DFT results

PtAu3In2 (C2/m, No. 12) by PET-OMAD-S (machine-learned potential) (remark: doubtful: it relaxed to a cell whose proportions differ from the given one's by over 8%) -> unit cell volume 447.2 Å³, number of formula units Z 4
lithium azide (LiN3) (R-3m, No. 166) by DFT-HSE06 -> unit cell volume (hexagonal axes) 134.0 Å³, number of atoms in the cell 12
Pd2As (Fm-3m, No. 225) by DFT-r2SCAN -> unit-cell volume 202.7 Å³, number of formula units Z 4
Ti2NbAl9 (C2/m, No. 12) by DFT-PBE -> unit cell volume (Z = 2) 382.9 Å³
Sr2OIBr (Ima2, No. 46) by r2SCAN+SOC -> cell volume (20 atoms) 604.8 Å³, volume per atom 30.24 Å³
TaNi2P2 (P-3m1, No. 164) by DFT-r2SCAN -> unit cell volume (5 atoms) 66.95 Å³
CaMg2Al (Cmcm, No. 63) by DFT-r2SCAN -> unit cell volume (Z = 4) 403.4 Å³, volume per atom 25.21 Å³
21R-carborundum (R3m, No. 160) by PET-MAD-S 1.6 (machine-learned potential) -> cell volume V (hexagonal axes) 438.5 Å³, number of atoms in the cell 42, volume per atom 10.44 Å³